Computed values

r²SCAN with HSE06 band edges predicts that a F-for-O substitution (FO) in NbO(AsO4) in P4/n (direct coordinates 0.25 0.25 0.73, Wyckoff symbol 2c) (remark: further charges may be stable) has an ε(0/+1) − E_v of 4.02 eV.